DFT results

According to r2SCAN, Pt<sub>2</sub>CuAu<sub>6</sub> (C2/m) has a convex hull distance ΔE<sub>hull</sub> of 59 meV/atom, a cohesive energy E<sub>c</sub> of 3.97 eV atom⁻¹, a DOS(E<sub>F</sub>) of 0.35 per eV per atom, an unrenormalized Sommerfeld coefficient γ<sub>0</sub> of 7.38 mJ/(mol K²), a ρ<sub>calc</sub> of 18.44 g/cm^3 and a ΔE<sub>f</sub> with SOC of 0.000 eV atom⁻¹.
At the r2SCAN level, YRh3Ga2 (P6/mmm) shows a convex hull distance ΔE<sub>hull</sub> of 16 meV/atom, a cohesive energy E<sub>c</sub> of 5.19 eV atom⁻¹, a DOS(E<sub>F</sub>) of 0.51 per eV per atom, an unrenormalized Sommerfeld coefficient γ<sub>0</sub> of 7.14 mJ/(mol K²) and a ρ<sub>calc</sub> of 8.83 g/cm^3.
At the PBEsol level, SrGa2H2 (P-3m1) shows a min. optical phonon freq. at Γ (imag. as negative) of 113.3 cm⁻¹, an average linear thermal expansion coefficient at room temperature of 18.08 ppm/°C, a Grüneisen parameter at room temperature of 1.364, an isobaric heat capacity C<sub>p</sub> at room temperature of 87.25 J/(mol K) and a standard entropy at 298.15 K of 119.10 J/(mol K).
According to r2SCAN, YCoZnGe<sub>2</sub> (Pmma) has a convex hull distance ΔE<sub>hull</sub> of 121 meV/atom, a cohesive energy E<sub>c</sub> of 4.02 eV atom⁻¹, a DOS(E<sub>F</sub>) of 0.31 per eV per atom, an unrenormalized Sommerfeld coefficient γ<sub>0</sub> of 3.65 mJ/(mol K²) and a ρ<sub>calc</sub> of 7.00 g/cm^3.